First-principles data

Sr5V3O14 in P63/m, #176; r2SCAN meta-GGA; hydrostatic bulk modulus 72.1 GPa
Y3AsSe6 in Cmc21, #36; r²SCAN+rVV10; hydrostatic bulk modulus 53.1 GPa
PdRhBa4 in P21/c, #14; r2SCAN meta-GGA; hydrostatic bulk modulus 21.3 GPa
Bi2Se2S in Pnma, #62; r²SCAN+rVV10; hydrostatic bulk modulus 33.7 GPa
Zn2NbTi in P4/mmm, #123; r2SCAN meta-GGA; hydrostatic bulk modulus 132 GPa
MgBa2 in P4/mmm, #123; r2SCAN meta-GGA; hydrostatic bulk modulus 11.8 GPa
AgSbS2O8 in R-3, #148; r2SCAN meta-GGA; hydrostatic bulk modulus 42.8 GPa
Co3Ni2CuS8 in R3m, #160; r2SCAN meta-GGA; hydrostatic bulk modulus 114 GPa
InScSe2 in R3m, #160; r²SCAN+rVV10; hydrostatic bulk modulus 45.8 GPa
Mo2WTe2Se2S2 in P3m1, #156; r²SCAN+rVV10; hydrostatic bulk modulus 34.0 GPa
yttrium oxybromide (YOBr) in P4/nmm, #129; r²SCAN+rVV10; hydrostatic bulk modulus 26.8 GPa
MgCs2F4 in I4/mmm, #139; r2SCAN meta-GGA; hydrostatic bulk modulus 36.9 GPa